Calculated properties

- TiMo2Se4S2 [P3m1, No. 156]: r2SCAN+rVV10 optical reflectivity R at 450 nm 42 %, optical reflectivity R at 550 nm 41 %, optical reflectivity R at 633 nm 36 %, optical reflectivity R at 650 nm 36 %